{"formula": "2D heterostructure In2Se3-tet/GaSe", "xc": "HSE06 with r2SCAN's spin-orbit shift", "calculated energy gap of the bottom layer [eV]": 2.98, "calculated energy gap of the top layer [eV]": 1.50}
{"formula": "C7H4BrNO3", "sg": "P2_1/c, monoclinic", "xc": "r2SCAN+rVV10", "convex hull distance ΔE_hull [meV atom⁻¹]": 519, "cohesive energy (E_coh) [eV/atom]": 4.98, "volumetric mass density [g/cm3]": 2.12}
{"formula": "Ba2MgAs2", "sg": "Ibam", "xc": "r2SCAN+rVV10", "remark": "without LO-TO splitting", "maximum zone-center phonon frequency (no LO-TO splitting) [1/cm]": 302}
{"formula": "AuV", "sg": "P4/mmm, tetragonal", "case": "uniaxial [001] strain of -1.5%", "xc": "PBEsol+SOC", "electronic DOS in a window of about ±0.2 eV centered on the Fermi energy [states/eV per atom]": 1.360, "average v_F [10⁵ m/s]": 3.152}
{"formula": "Ba3SrTaNbS9", "sg": "P3m1", "xc": "SCAN", "remark": "doubtful: it includes the strain energy of another functional's geometry", "enthalpy of formation [eV/atom]": -1.78}
{"formula": "Cr2IrNi", "sg": "P4/mmm, tetragonal", "xc": "r2SCAN", "Ni NQCC (absolute value) [MHz]": 0.960, "highest NQR transition frequency for Ni [MHz]": 0.480}
{"formula": "copper(I) tetracyanoborate (CuBC4N4)", "sg": "P-43m, cubic", "xc": "r2SCAN+D4", "static dielectric constant": 3.3}
{"formula": "amorphous In2O3-Ga2O3-ZnO-Al2O3 (32.1 mol% Ga2O3, 16.5 mol% ZnO and 5.5 mol% Al2O3, balance In2O3)", "xc": "r2SCAN+rVV10", "remark": "a learned potential made the glass", "harmonic phonon specific heat at 500 K [J/g·K]": 0.488, "harmonic phonon specific heat at 600 K [J/g·K]": 0.503}
{"formula": "monoclinic hafnium dioxide", "sg": "P2_1/c, monoclinic", "case": "O_i-Zr_Hf complex", "xc": "HSE06", "remark": "shallow levels aren't counted", "highest stable charge state q_max [e]": 2, "lowest charge at which the defect is stable [e]": -2}
{"formula": "terbium oxytelluride (Tb2O2Te)", "sg": "I4/mmm, tetragonal", "xc": "r2SCAN", "static dielectric constant": 21.7}
{"formula": "Ca3Fe4Si4", "sg": "I-43m, cubic", "xc": "r2SCAN", "3d-projected electron count per Fe site in the occupied bands": 6.8, "Fe 3d-band center vs. E_F (occupied states) [eV]": -2.74, "3p-projected electron count per Si site in the occupied bands": 3.6, "Si 3p-band center vs. E_F (occupied states) [eV]": -2.78}
{"formula": "Al8CaSc3", "sg": "P3m1, trigonal", "xc": "r2SCAN", "enthalpy of formation [eV/atom]": -0.45}
{"formula": "ordered BCl0.5Br2.5", "sg": "Pm, monoclinic", "xc": "PET-MAD-S 1.6+D3(BJ) (machine-learned potential)", "lowest ω_opt(Γ) (< 0 if imaginary) [1/cm]": 28.20}
{"formula": "Li8Hg2In", "sg": "R-3m", "xc": "r2SCAN", "N(E_F) with SOC [per eV per atom]": 0.33}
{"formula": "KPdS6Br", "sg": "P312", "xc": "SevenNet-0 (machine-learned potential)", "lowest ω_opt(Γ) (< 0 if imaginary) [1/cm]": -148.5}
{"formula": "Ni3Pt3Rh2", "sg": "Immm, orthorhombic", "xc": "r2SCAN", "D(E_F) [per eV per atom]": 0.86}
{"formula": "Cu8Nb4O32ScSr8Y3", "sg": "P1, triclinic", "xc": "r2SCAN+U", "modulus of elasticity in shear [GPa]": 59, "elastic modulus [GPa]": 154}
{"formula": "potassium zinc pyrophosphate (K2ZnP2O7)", "sg": "P4_2/mnm, tetragonal", "xc": "r2SCAN", "convex hull distance ΔE_hull [meV atom⁻¹]": 0.0, "cohesive energy (E_coh) [eV/atom]": 4.87, "volumetric mass density [g/cm3]": 3.02}
{"formula": "Ag9Ga2Sn", "sg": "P4/mmm", "xc": "r2SCAN", "imaginary part of the interband dielectric function at 3 eV": 7.5, "imaginary part of the interband dielectric function at 5 eV": 3.8}
{"formula": "YMg2Zn", "sg": "F-43m", "xc": "r2SCAN", "enthalpy of formation [eV/atom]": -0.19}
{"formula": "Bi2SeY2Zr", "sg": "P6_3/mmc, hexagonal", "case": "(10-14) face", "xc": "r2SCAN", "WF [eV]": 3.50}
{"formula": "calcite-type ferric borate", "case": "(01-12) face, outermost layer a half-occupied layer of BO, subsurface O", "xc": "r2SCAN+U", "magnetic moment within the atomic spheres of the uppermost Fe atoms [μ_B]": 3.90}
{"formula": "P-421m BaS3(100) on F-43m InP(111)B", "xc": "r2SCAN+rVV10", "separation work [J m-2]": 1.40, "minimum interfacial distance [angstrom]": 2.13, "interface dipole (ID) [eV]": -0.715}
{"formula": "CoPuSi2", "sg": "P2_1/m, monoclinic", "xc": "r2SCAN", "volumetric mass density [g/cm3]": 9.23, "E_hull (compound itself excluded from the hull) [meV atom⁻¹]": -30, "cohesive energy (E_coh) [eV/atom]": 4.98, "density of states at the Fermi level [per eV per atom]": 0.26}